First-principles data

Hf2AgIn [P4/mmm]; r²SCAN-L; volume of the unit cell: 81.62 Å³; number of atoms in the cell: 4
TaLaN2O [P4mm, tetragonal]; WC; volume of the unit cell (Z = 1): 67.24 Å³
MgCaSe2 [P4/mmm, tetragonal]; DFT-LDA; volume of the unit cell (4 atoms): 89.05 Å³; volume per atom: 22.26 Å³
SnGeSbTe [R-3m, rhombohedral]; r²SCAN+rVV10; volume of the unit cell (hexagonal axes): 685.7 Å³; number of atoms in the cell: 24